DFT results

orthorhombic Fe1 Ga1 In1 Mn1 (space group Pmmm) by optB88-vdW (remark: another spin order may be lower) -> magnetic moment per formula unit 4.71 μB
trigonal Be1 Se7 Te1 Zn7 (space group P3m1) by r2SCAN -> magnetic moment 0.00 μB per formula unit
Fe3V3O10 (space group P-1) by r2SCAN+U -> net magnetic moment 1.00 μB/formula unit
La2Rh4SnSb3 (space group P-4m2) by r2SCAN+rVV10 (remark: the magnetic order is undecided) -> net moment m per formula unit 0.8 μ_B
Pt2B (space group P63/mmc) by r2SCAN -> net magnetic moment 0.00 μB per formula unit
NbSeI3 (space group C2/c) by r2SCAN+rVV10 -> net magnetic moment 0.00 μB per formula unit
trigonal F1 O1 Ru1 (space group P3m1) by r2SCAN+rVV10+SOC (remark: another spin order may be lower) -> net moment 0.98 μB/formula unit
orthorhombic As3 Cs1 Mn2 Sn1 (space group Pmm2) by r2SCAN+rVV10 -> total spin moment per formula unit 0.11 μB